Computed values

IrLa2KO6 (P2_1/c)
functional: r²SCAN
cell volume V: 300.0 Å³
number of formula units Z: 2

Co5Zr (F-43m)
functional: optB86b-vdW
cell volume V (Z = 4): 295.4 Å³

CsRbMgCrH6 (P3m1)
functional: SevenNet-l3i5 (machine-learned potential)
cell volume V: 173.4 Å³
number of atoms in the cell: 10

B2 AlCo (Pm-3m)
functional: MEAM (force field)
cell volume V: 23.37 Å³
number of formula units Z: 1